1. La2Ir3AuGa4 in P-4m2: r2SCAN meta-GGA compression modulus 133 GPa